r2SCAN gives tetragonal CaMnPH (P4/nmm, No. 129) an average manganese spin moment with its induced spin polarisation included of 4.15 μ_B.